{"formula": "CoMnS2", "sg": "R3m", "xc": "r2SCAN+rVV10", "unit cell volume (hexagonal axes, Z = 3) [Å³]": 230.9, "volume per atom [Å³]": 19.24}
{"formula": "K2MgI4", "sg": "I4/mmm", "xc": "optB88-vdW", "unit-cell volume (Z = 2) [Å³]": 566.7, "volume per atom [Å³]": 40.48}
{"formula": "Ba3Sn2Te7", "sg": "I4/mmm", "xc": "r2SCAN+D3(BJ)-ATM", "unit cell volume (Z = 2) [Å³]": 899.0}
{"formula": "FePtNi", "sg": "P3m1", "xc": "EAM (force field)", "unit cell volume (Z = 1) [Å³]": 36.40}
{"formula": "LiHfPd", "sg": "P4/nmm", "xc": "DFT (r2SCAN)", "conventional cell volume [Å³]": 102.4, "number of formula units Z": 2, "volume per atom [Å³]": 17.06}
{"formula": "K2SiP2", "sg": "Ibam", "xc": "DFT (r2SCAN)", "unit-cell volume [Å³]": 543.3, "number of atoms in the cell": 20, "volume per atom [Å³]": 27.16}
{"formula": "Ba3Ga2Ge4", "sg": "P-62m", "xc": "DFT (r2SCAN)", "unit-cell volume (18 atoms) [Å³]": 499.3}
{"formula": "BaAuZn2Ga", "sg": "Imm2", "xc": "DFT (r2SCAN)", "volume of the conventional unit cell (Z = 2) [Å³]": 224.4}
{"formula": "SrCaCu2P2", "sg": "P63/mmc", "xc": "hybrid DFT (HSE06)", "unit-cell volume [Å³]": 238.0, "number of formula units Z": 2}
{"formula": "L12 Ni3In", "xc": "hybrid DFT (HSE06)", "cell volume V [Å³]": 51.69, "number of formula units Z": 1}
{"formula": "Sc4Zn", "sg": "I4/mmm", "xc": "PET-OMat-S (machine-learned potential)", "volume of the conventional unit cell [Å³]": 225.1, "number of atoms in the cell": 10}
{"formula": "diamond cubic Si", "sg": "Fd-3m", "xc": "SCC-DFTB (tight binding)", "conventional cell volume (8 atoms) [Å³]": 162.7, "volume per atom [Å³]": 20.34}
{"formula": "Cu4MgCd3Bi4", "sg": "P-43m", "xc": "DFT (r2SCAN)", "unit cell volume (12 atoms) [Å³]": 268.1}
{"formula": "AuGaSe2", "sg": "I-42m", "xc": "rVV10", "cell volume (16 atoms) [Å³]": 439.5}
{"formula": "FeOs2O6", "sg": "C2/m", "xc": "r2SCAN+U", "unit cell volume [Å³]": 186.5, "number of formula units Z": 2, "volume per atom [Å³]": 10.36}
{"formula": "Al2PAs", "sg": "F-43m", "xc": "DFT (PBEsol)", "unit cell volume [Å³]": 1389, "number of formula units Z": 16}